First-principles data

We ran r²SCAN with HSE06 band edges on an Y-on-La antisite in La₃YO₆ (R3̄, rhombohedral) and found that its 0–0 transition energy for electron capture starting from charge state +1 is 4.73 eV, its lattice reorganization energy λ (e⁻ capture, initial q = +1) is 1.17 eV, its ⟨ħω⟩ (e⁻ capture, initial q = +1) is 49 meV, its lower bound on the Huang–Rhys factor S for electron capture in charge state +1 is 23.9, its classical barrier for nonradiative electron capture in the +1 charge state is 2.70 eV and its emission maximum assuming radiative electron capture by a center of charge +1 is 3.56 eV.
We ran optB88-vdW on InAu2Sb (P4/mmm) and found that its heat of formation is 0.00 eV/atom.
We ran r²SCAN on Tl2Mg(SO4)2·6H2O (P21/c) and found that its calculated minimum vertical band gap in the presence of SOC is 4.87 eV.
We ran r²SCAN on Mg₅VRh₆ (Cmmm, orthorhombic) and found that its product of resistivity and electron mean free path along the least favourable axis is 13.1 ×10⁻¹⁶ Ω m².
We ran r²SCAN on Ti3PdAl2C (Fd-3m) and found that its principal component of the electric field gradient at the titanium site is -5.50 ×10²¹ V/m², its titanium electric field gradient (EFG) asymmetry parameter is 0.25, its unsigned quadrupole coupling constant (QCC) of Ti is 32.9 MHz, its highest NQR transition frequency for Ti is 7.00 MHz, its principal component of the electric field gradient at the palladium site is 2.85 ×10²¹ V/m² and its palladium electric field gradient (EFG) asymmetry parameter is 0.00.
When MgIn₃Ga (P1̄, triclinic) is calculated with r²SCAN, the elastic constant C44 is 18.4 GPa, the elastic constant C55 is 22.5 GPa, the elastic constant C66 is 6.3 GPa, the elastic constant C14 is -1.2 GPa, the elastic constant C15 is 0.7 GPa and the elastic constant C16 is 0.2 GPa.
When SrYSn6 (P4/mmm) is calculated with r²SCAN, the plasma frequency ω_p is 6.05 eV, the rms electron group velocity at E_F is 9.28 ×10⁵ m/s, the ρλ is 13.3 ×10⁻¹⁶ Ω m², the lowest plasma frequency ω_p is 6.04 eV, the maximum plasma energy ħω_p is 6.06 eV and the ρλ product along the best axis is 13.0 ×10⁻¹⁶ Ω m².
When Pd8SbSe2 (C2/m) is calculated with r²SCAN, the product of resistivity and electron mean free path along the least favourable axis is 25.7 ×10⁻¹⁶ Ω m².
We ran r²SCAN+D3(BJ)-ATM+SOC on a (010)-oriented surface of SrPtCuAl₅ (Imm2, orthorhombic) (14.6 Å film) (remark: doubtful: it includes the strain energy of another functional's geometry) and found that its surface energy σ is 1.48 J m⁻².
When a (100)-oriented surface of FeTaTe₃ (P2₁/m, monoclinic) (Te termination above Te and Te) is calculated with r²SCAN+rVV10, the surface energy σ is 0.17 J m⁻².
When Br substituting for Se in Cu2HgSnSeTe3 (Cm) (1 in 4) is calculated with r²SCAN, the cell parameter a is 8.744 angstrom, the b lattice parameter is 8.724 angstrom, the c-axis lattice parameter is 7.570 angstrom, the mean dopant–neighbour distance over the 4 closest atoms is 2.843 angstrom and the atomic volume change ΔΩ/Ω_0 is 1.620 %.
We ran r²SCAN on ZnAl₂SnP₄ (I4̄2m, tetragonal) and found that its ρ is 3.491 g/cc, its ⟨d_NN⟩ is 2.392 angstrom, its cell parameter a is 5.566 angstrom, its c-axis lattice parameter is 11.12 angstrom and its average distance from the P site to its 4 nearest neighbors is 2.410 angstrom.